At the DFT-r2SCAN level, Sm₂SeO₆ in P2₁/c shows a distance to the next valence band of 0.00 eV.
At the DFT-r2SCAN level, BaAgF₅ in C2/c shows a distance to the next valence band of 0.93 eV.
According to r2SCAN+rVV10, K2CeHo2S6 in C2/m has a distance to the next valence band of 0.00 eV.
According to r2SCAN+rVV10, Sr₄RhBr₅ in C2/m has a distance to the next valence band of 0.28 eV.
According to r2SCAN+rVV10, BaS in P6₃/mmc has a distance to the next valence band of 0.70 eV.
At the DFT-r2SCAN level, BaBi₂Ta₂O₉ in Cmc2₁ shows a distance to the next valence band of 0.00 eV.
At the r2SCAN+rVV10 level, C₈H₁₁N₅ in P1̄ shows a distance to the next valence band of 0.01 eV.
According to DFT-r2SCAN, RbHg2InF8 in P-1 has a distance to the next valence band of 0.18 eV.